Mg$_{7}$Pd$_{2}$In$_{2}$ (space group Immm) by r2SCAN => ⟨V$_{Bader}$⟩(Mg) 7.9 Å³, ⟨V$_{Bader}$⟩(Pd) 43.1 Å³, ⟨V$_{Bader}$⟩(In) 39.8 Å³
YPd$_{2}$Ga$_{2}$ (space group I4/mmm) by r2SCAN => ⟨V$_{Bader}$⟩(Y) 16.4 Å³, ⟨V$_{Bader}$⟩(Pd) 22.7 Å³, ⟨V$_{Bader}$⟩(Ga) 15.6 Å³